We ran PET-OMAD-S+D3(BJ) (machine-learned potential) on ordered In0.5Ga0.5Se (R3m) and found that its unit cell volume (hexagonal axes, 12 atoms) is 299.5 Å³ and its volume per atom is 24.96 Å³.

When β-Na2S2 (P63/mmc) is calculated with r²SCAN, the unit cell volume (Z = 2) is 175.7 Å³.

We ran r²SCAN on In4AlAsSb4 (R3m) and found that its unit cell volume (hexagonal axes) is 979.8 Å³ and its number of formula units Z is 3.

When Hf3TaMn2Au18 (I4mm) is calculated with PBEsol, the unit cell volume is 835.3 Å³, the number of atoms in the cell is 48 and the volume per atom is 17.40 Å³.

When TaRuPtPd (Pmmm) is calculated with HSE06, the unit cell volume is 59.40 Å³ and the number of formula units Z is 1.

We ran HSE06 on Ca2MgS3 (Immm) and found that its unit cell volume is 255.4 Å³, its number of formula units Z is 2 and its volume per atom is 21.29 Å³.

We ran PBEsol+D4 on CsLiH2 (R3m) and found that its unit cell volume (hexagonal axes) is 212.2 Å³ and its number of formula units Z is 3.

We ran r²SCAN on B6P3BiSb2 (P3m1) and found that its unit cell volume (Z = 1) is 182.7 Å³ and its volume per atom is 15.23 Å³.

When Hf3TiC2N2 (P4mm) is calculated with PBE, the unit cell volume (8 atoms) is 93.43 Å³.

When ordered LiMg0.5Cd0.5 (P63/mmc) is calculated with r²SCAN, the unit cell volume (8 atoms) is 170.3 Å³ and the volume per atom is 21.28 Å³.

We ran PBEsol on Ti5IrGa2 (I4/mmm) and found that its unit cell volume is 242.1 Å³, its number of atoms in the cell is 16 and its volume per atom is 15.13 Å³.

When Ti20S21 (Pmm2) is calculated with r²SCAN+rVV10, the unit cell volume (Z = 1) is 613.4 Å³ and the volume per atom is 14.96 Å³.

When NaV3Fe2O8 (R3m) is calculated with PBE+U, the unit cell volume (hexagonal axes) is 485.1 Å³ and the number of atoms in the cell is 42.

When L1₁-ordered PtCu is calculated with EAM (force field), the unit cell volume (hexagonal axes, 6 atoms) is 76.86 Å³.

When TiSi2O6 (P-31m) is calculated with LAK, the unit cell volume (9 atoms) is 78.54 Å³ and the volume per atom is 8.726 Å³.

We ran SevenNet-l3i5 (machine-learned potential) on Ir3Ni7 (C2/m) and found that its unit cell volume (Z = 2) is 237.8 Å³.

We ran GAM on TiIr2Ni (I-4m2) and found that its unit cell volume (8 atoms) is 109.5 Å³ and its volume per atom is 13.69 Å³.

We ran SevenNet-l3i5+D3(BJ) (machine-learned potential) on HfS2 (Pa-3) and found that its unit cell volume is 240.5 Å³ and its number of formula units Z is 4.

We ran r²SCAN on Zn2AlSiPSe4 (I-4) and found that its unit cell volume is 1624 Å³ and its number of atoms in the cell is 72.

When FrSnAs (P63mc) is calculated with PET-MAD-S 1.6+D3(BJ) (machine-learned potential), the unit cell volume is 219.9 Å³ and the number of atoms in the cell is 6.

We ran r²SCAN on Mg3Al (Fmmm) and found that its unit cell volume is 331.0 Å³ and its number of atoms in the cell is 16.

When ordered Al0.5InGa0.5O3 (R3) is calculated with MACE-MPA-0 (machine-learned potential), the unit cell volume (hexagonal axes) is 335.5 Å³, the number of atoms in the cell is 30 and the volume per atom is 11.18 Å³.

We ran r²SCAN on InMoO (P-3) and found that its unit cell volume is 1209 Å³ and its number of atoms in the cell is 72.

We ran PET-MAD-S 1.6 (machine-learned potential) on TiPtSi2 (Pmn21) and found that its unit cell volume (8 atoms) is 123.6 Å³ and its volume per atom is 15.45 Å³.